Within DFT-LDA, InGaSeTe (Pm) is found to have a cell volume of 230.0 Å³ and a number of atoms in the cell of 8.

Within DFT (r2SCAN), Hg4LaCd (P4/mmm) (remark: doubtful) is found to have a volume of the conventional unit cell (6 atoms) of 150.9 Å³.

Within PET-OMat-S (machine-learned potential), TiMo6 (R-3m) is found to have a volume of the conventional unit cell (hexagonal axes) of 330.8 Å³, a number of atoms in the cell of 21 and a volume per atom of 15.75 Å³.

NbIr3Si4 (R3) was studied in hybrid DFT (HSE06), where its cell volume V (hexagonal axes, 24 atoms) equals 341.3 Å³.

Within SevenNet-l3i5 (machine-learned potential), LaIn2BO6 (R32) is found to have a cell volume V (hexagonal axes, 30 atoms) of 392.9 Å³.

Within r²SCAN+rVV10, Ba3NiTa2O9 (P-3m1) is found to have a volume of the unit cell of 201.2 Å³ and a number of formula units Z of 1.

Within DFT (r2SCAN), InGaTe3 (Cc) is found to have a unit-cell volume of 693.2 Å³ and a number of formula units Z of 4.

Within SevenNet-0 (machine-learned potential), BaSnO3 (barium tin oxide) (R-3c) is found to have a cell volume V (hexagonal axes) of 440.6 Å³ and a number of atoms in the cell of 30.

Within HSE12s, PdNi2AgSn2 (Cmmm) is found to have a unit-cell volume (Z = 2) of 213.9 Å³.

Within DFT (r2SCAN), Ir2O3F (P2/m) is found to have a cell volume (24 atoms) of 293.5 Å³ and a volume per atom of 12.23 Å³.

Ag3BiO4 (I-42m) was studied in r²SCAN+rVV10, where its unit cell volume equals 271.2 Å³ and its number of formula units Z equals 2.

Y2Au2In (Cmmm) was studied in r²SCAN+SOC, where its unit cell volume equals 235.0 Å³ and its number of formula units Z equals 2.

Within r²SCAN+rVV10, PbI2 (lead diiodide) (Pnma) is found to have a unit-cell volume of 462.7 Å³, a number of formula units Z of 4 and a volume per atom of 38.56 Å³.

Within rSCAN, BaAu2Ga2 (P4/nmm) is found to have a conventional cell volume of 228.3 Å³, a number of formula units Z of 2 and a volume per atom of 22.83 Å³.

Ca4Al2Si2O11 (C2) was studied in PBE0, where its unit cell volume equals 410.0 Å³ and its number of formula units Z equals 2.

LaCrGe2 (Cmcm) was studied in MACE-MPA-0 (machine-learned potential), where its unit cell volume (16 atoms) equals 346.7 Å³.

Within r²SCAN+U+rVV10, MoF3 (Pm-3m) is found to have a unit cell volume of 68.96 Å³ and a number of atoms in the cell of 4.

Within SevenNet-l3i5 (machine-learned potential), TaNb2N3 (Amm2) is found to have a unit cell volume of 132.8 Å³, a number of atoms in the cell of 12 and a volume per atom of 11.07 Å³.

MoCu2 (P6/mmm) was studied in MACE-MPA-0 (machine-learned potential), where its unit-cell volume equals 39.02 Å³, its number of atoms in the cell equals 3 and its volume per atom equals 13.01 Å³.

Within hybrid DFT (HSE06), Ba2PbS3 (P-3m1) is found to have a unit-cell volume of 184.0 Å³, a number of formula units Z of 1 and a volume per atom of 30.67 Å³.

Sr2CuO2Br2 (I4/mmm) was studied in PBE+D4, where its cell volume V equals 276.0 Å³ and its number of formula units Z equals 2.

Within vdW-DF3-opt2, Cs3AuC4N4 (R3c) is found to have a volume of the conventional unit cell (hexagonal axes) of 1746 Å³, a number of formula units Z of 6 and a volume per atom of 24.25 Å³.

Within hybrid DFT (HSE06), Sr2SeS (R-3m) is found to have a cell volume (hexagonal axes) of 349.7 Å³, a number of formula units Z of 3 and a volume per atom of 29.14 Å³.

Within DFT (r2SCAN), NaAuHfO3 (Imma) is found to have a unit cell volume (Z = 4) of 433.2 Å³.